Calculated properties

Crystal; Space group; Theory; Volume of the unit cell (hexagonal axes) [Å³]; Number of formula units Z
nickel stannate; R-3; r2SCANh; 330.3; 6